Computed values

HfTi$_{2}$ZrN$_{4}$ in P2/m, No. 10 by AM05 → unit cell volume 84.00 Å³, number of formula units Z 1, volume per atom 10.50 Å³
BaCuSeF in P4/nmm, No. 129 by r2SCAN+rVV10 → unit cell volume (8 atoms) 160.4 Å³
Ti$_{6}$Mo$_{2}$Cu$_{3}$Ni in I4mm, No. 107 by r2SCAN → unit cell volume (Z = 2) 351.5 Å³
RbNaI2O6 in Pm by LDA → unit cell volume 163.1 Å³, number of formula units Z 1
UPd2Al3 in P6/mmm by PET-OMat-S (machine-learned potential) (remark: not the ground state) → unit cell volume (6 atoms) 106.1 Å³
ordered Ta$_{0.5}$Nb$_{0.5}$As$_{0.5}$P$_{0.5}$ in Imm2, No. 44 by MACE-MPA-0 (machine-learned potential) → unit cell volume (8 atoms) 132.1 Å³
AgAu$_{3}$Sn in C2/c, No. 15 by PBEsol → unit cell volume (20 atoms) 361.2 Å³
Zr3NbZn2 in P4/mmm by r2SCAN → unit cell volume 114.7 Å³, number of atoms in the cell 6
Sr$_{2}$CdBiSb in Cmc2$_{1}$, No. 36 by r2SCAN+rVV10 → unit cell volume 678.2 Å³, number of formula units Z 4
cuprite red copper oxide by PBE+U → unit cell volume (Z = 2) 81.45 Å³
sodium ferrite (NaFeO$_{2}$) in C2/m, No. 12 by SevenNet-l3i5 (machine-learned potential) → unit cell volume (8 atoms) 87.99 Å³
Y$_{5}$TaN$_{6}$ in C2/m, No. 12 by r2SCAN → unit cell volume 327.4 Å³, number of formula units Z 2
AsTe$_{3}$ in P4/mmm, No. 123 by LDA → unit cell volume (4 atoms) 110.3 Å³
barium fluosilicate (BaSiF$_{6}$) in R$\bar{3}$m, No. 166 by r2SCAN → unit cell volume (hexagonal axes, 24 atoms) 313.4 Å³
Al4NbC4 in P-3m1 by SevenNet-0 (machine-learned potential) → unit cell volume 209.0 Å³, number of formula units Z 2
Zr2Au3Al4 in Cmce by r2SCAN → unit cell volume (Z = 4) 632.9 Å³
Pt$_{10}$CuNi in Imm2, No. 44 by PET-OMat-S (machine-learned potential) → unit cell volume (Z = 2) 362.0 Å³, volume per atom 15.08 Å³
AlGaN$_{2}$ in R$\bar{3}$m, No. 166 by r2SCAN → unit cell volume (hexagonal axes) 105.7 Å³, number of formula units Z 3
TiCoSi in P$\bar{6}$2m, No. 189 by PBEsol → unit cell volume (9 atoms) 113.1 Å³, volume per atom 12.56 Å³
Hf$_{4}$CN in I4$_{1}$md, No. 109 by r2SCAN → unit cell volume (24 atoms) 379.7 Å³, volume per atom 15.82 Å³
Ni3AuAl2 in P6/mmm by PBEsol → unit cell volume 85.72 Å³, number of formula units Z 1
LiMgHBr$_{2}$ in P2/m, No. 10 by MACE-MPA-0 (machine-learned potential) → unit cell volume 103.4 Å³, number of atoms in the cell 5
Sn2TiSe6 in C2/m by rev-vdW-DF2 → unit cell volume 459.0 Å³, number of formula units Z 2, volume per atom 25.50 Å³
niter (nitrate of potash) by B3LYP → unit cell volume 337.0 Å³, number of formula units Z 4, volume per atom 16.85 Å³
NbTi$_{3}$Si$_{4}$ in Pmmm, No. 47 by PBEsol → unit cell volume 115.9 Å³, number of formula units Z 1, volume per atom 14.48 Å³
CrAlGe in Fdd2, No. 43 by r2SCAN → unit cell volume 353.0 Å³, number of atoms in the cell 24, volume per atom 14.71 Å³
AuHf in P4/nmm, No. 129 by PET-MAD-S 1.6 (machine-learned potential) → unit cell volume (Z = 2) 77.04 Å³
ordered In$_{0.5}$Ga$_{0.5}$Sb in Pmn2$_{1}$, No. 31 by r2SCAN+SOC → unit cell volume 255.6 Å³, number of atoms in the cell 8, volume per atom 31.95 Å³
V$_{2}$GaGe in P6$_{3}$/mmc, No. 194 by PET-OMAD-S (machine-learned potential) → unit cell volume (8 atoms) 122.3 Å³
nickelous oxide (NiO) in I$\bar{4}$m2, No. 119 by PBEsol (remark: not the ground state; doubtful: it relaxed to a cell whose proportions differ from the given one's by over 8%) → unit cell volume 41.02 Å³, number of formula units Z 2
P3Cl14Br in I4/m by r2SCAN → unit cell volume (Z = 2) 950.3 Å³
MnRhNiAl in Pmmm, No. 47 by PBEsol → unit cell volume 50.47 Å³, number of atoms in the cell 4